First-principles data

Ga3In2As4Sb (Cm); optPBE-vdW; formation enthalpy: -0.24 eV atom⁻¹
BaSrAgZn (Amm2, No. 38); r2SCAN; reflectance (λ = 450 nm): 53 %; reflectance (λ = 550 nm): 57 %; reflectance (λ = 633 nm): 68 %; reflectance (λ = 650 nm): 69 %
purple plague (gold dialuminide); SG4 (remark: doubtful); near-Fermi-level density of states (DOS, window half-width ≈ 0.4 eV): 0.333 states/eV per atom
YNbPd2Sn2 (Pmn21, No. 31), electrons as charge carriers; HSE06 with spin–orbit coupling; thermoelectric power (TEP) at 900 K with doping of 1e+18 per cubic centimetre: -152 μV K⁻¹; thermoelectric power (TEP) at 900 K with doping of 1e+19 per cubic centimetre: -313 μV K⁻¹; thermoelectric power (TEP) at 900 K with doping of 1e+20 per cubic centimetre: -282 μV K⁻¹; thermoelectric power (TEP) at 900 K with doping of 1e+21 per cubic centimetre: -116 μV K⁻¹